With r2SCAN, we obtain for Ho5Ge3C [P6_3/mcm] a perceptual lightness L* of 72, a redness (a*) of -5, a CIE b* of -1 and a CIELAB chroma C* of 5.
With r2SCAN+rVV10, we obtain for KLiPuSe3 [Cmcm] an E_above_hull of 17 meV atom⁻¹, a crystal binding energy relative to isolated atoms of 3.96 eV per atom, a theoretical density of 5.48 g/cm^3 and a SOC-corrected formation energy of -1.580 eV per atom.
With r2SCAN with HSE06 band edges, we obtain for Mg on Tm's site in RbTmO2 [R-3m] a ZPL energy for electron capture by the 0 charge state of 4.00 eV, a Franck–Condon relaxation energy on electron trapping by the 0 charge state of 1.23 eV, an average vibrational quantum for electron capture by a centre of charge 0 of 46 meV, a lower limit of the Huang-Rhys parameter for electron capture at q = 0 of 26.9, a classical barrier for electron capture by multiphonon emission at a center of charge 0 of 1.56 eV and an E_em (radiative e⁻ capture, initial charge 0) of 2.77 eV.
Calculations on NiZnGa2 [Cmcm] with r2SCAN yield a small-sphere absorption in water over the 400–700 nm range of 8.2 μm²/μm³ and a small-sphere absorption in water over the 700–1350 nm range of 4.5 μm²/μm³.
Calculations on YPt2Ga3 [P6/mmm] with HSEsol yield a calculated band gap E_g of 0.00 eV.
Calculations on V2GaC [P6_3/mmc] with r2SCAN yield a magnetic moment per atom of 0.00 Bohr magnetons per atom.
With HSE12s, we obtain for TaRhNiAu [I-4m2] a calculated band gap E_g of 0.00 eV.
Calculations on KEuGeS4 [P2_1] with r2SCAN+rVV10 yield a Eu 5d PDOS at E_F (states/eV/Eu atom) of 0.043, a Eu 4f PDOS at E_F (states/eV/Eu atom) of 1.35, a Ge 4s PDOS at E_F (states/eV/Ge atom) of 0.002, a Ge 4p PDOS at E_F (states/eV/Ge atom) of 0.006 and a S 3p PDOS at E_F (states/eV/S atom) of 0.23.
Calculations on CaSb2S4 [C2] with r2SCAN+rVV10 yield a mean Bader charge on calcium atoms of 1.55 e, a mean Bader charge on antimony atoms of 1.26 e and a mean Bader charge on sulfur atoms of -1.02 e.
With PET-MAD-S 1.6 (machine-learned potential), we obtain for In2Ga2Sb3As [P3m1] an atomic volume of 30.4 Å^3/atom.
Calculations on NaBrF2 [P63/mmc] (at 16 GPa) with evGW0@PBEsol yield a calculated minimum direct band gap of 4.205 eV.
Calculations on Ca8Sb5Te(1 0 1) [I-4] (outermost layer Ca, subsurface Te) with r2SCAN+rVV10 yield a work function φ of 2.57 eV.